r2SCAN meta-GGA run on Y2PdSi (space group Amm2) finished: stiffness coefficient c11 = 131 GPa, stiffness coefficient c12 = 74.3 GPa, stiffness coefficient c13 = 63.4 GPa, stiffness coefficient c22 = 120 GPa, stiffness coefficient c23 = 58.7 GPa, stiffness coefficient c33 = 136 GPa